Computed values

PET-OMAD-S (machine-learned potential) gives CdTl2SnSb4 (Cm) a volume of the conventional unit cell (Z = 2) of 565.6 Å³ and a volume per atom of 35.35 Å³.
PBEsol gives ClPbSbSn (Amm2, #38) a volume of the conventional unit cell (8 atoms) of 233.7 Å³.
r²SCAN+rVV10 predicts that thallium lead bromide (TlPb3Br7) (C2/m, #12) has a volume of the conventional unit cell (Z = 2) of 727.3 Å³.
r²SCAN+rVV10 gives alacranite (As8S9) a volume of the conventional unit cell (34 atoms) of 855.8 Å³.
r²SCAN gives sodium aluminum sulfide (NaAlS2) (I-4m2, #119) a volume of the conventional unit cell of 161.5 Å³, a number of formula units Z of 2 and a volume per atom of 20.19 Å³.
r²SCAN+U predicts that LiMn3O2(BO3) (Pm) has a volume of the conventional unit cell (10 atoms) of 119.9 Å³.
WC predicts that LaNi2B2C (I4/mmm) has a volume of the conventional unit cell (12 atoms) of 137.2 Å³.
r²SCAN gives radium tungsten oxide (Ra3WO6) (Fm-3m, #225) a volume of the conventional unit cell (40 atoms) of 735.2 Å³ and a volume per atom of 18.38 Å³.
r²SCAN predicts that intermetallic Fe4Rh3Ir9 (Pm-3n, #223) has a volume of the conventional unit cell of 438.1 Å³, a number of atoms in the cell of 32 and a volume per atom of 13.69 Å³.
PBE predicts that intermetallic LaCoAl4 (Pmma, #51) has a volume of the conventional unit cell of 218.9 Å³, a number of atoms in the cell of 12 and a volume per atom of 18.24 Å³.
PET-OMAD-S (machine-learned potential) predicts that bismuth antimonide (BiSb) (R3m, #160) has a volume of the conventional unit cell (hexagonal axes, 6 atoms) of 193.6 Å³.
r²SCAN predicts that ordered RuGe0.5Sn0.5 (P4/mmm, #123) has a volume of the conventional unit cell of 60.30 Å³, a number of atoms in the cell of 4 and a volume per atom of 15.08 Å³.